Simulation summary

Formula, Symmetry, Case, Method, Energy of the defect's acceptor level (E_VBM = 0) [eV], "Trap depth of the deepest defect level, relative to the nearest band edge [eV]"
CdBe4Te5, I-4m2, Sn on Te's site, "r2SCAN+rVV10, against HSE06's band edges", 1.48, 1.00
tetragonal ordered Mg0.5Cd0.5Te, P-4m2, substitutional lithium on the cadmium site (Li_Cd), "r2SCAN+rVV10, against HSE06's band edges", 0.34, 0.34
monoclinic HfO2, P21/c, Lu on Hf's site, "r2SCAN, against HSE06's band edges", 0.79, 0.79
Al4SnO7, Pmn21, Li on Sn's site, "r2SCAN, against HSE06's band edges", 0.83, 0.83